Calculated properties

- non-crystalline W4La: r2SCAN (remark: a learned potential made the glass; the alloy has partly unmixed; this method failed its lab check) thermal conductivity κ at 100 K 1.95 W m⁻¹ K⁻¹, thermal conductivity κ at 150 K 2.80 W m⁻¹ K⁻¹, thermal conductivity κ at 200 K 3.65 W m⁻¹ K⁻¹, thermal conductivity κ at 250 K 4.48 W m⁻¹ K⁻¹, thermal conductivity κ at 400 K 6.97 W m⁻¹ K⁻¹, thermal conductivity κ at 500 K 8.64 W m⁻¹ K⁻¹
- TiCu3Te2S2 (space group Cmm2): r2SCAN g(EF) 0.49 per eV per atom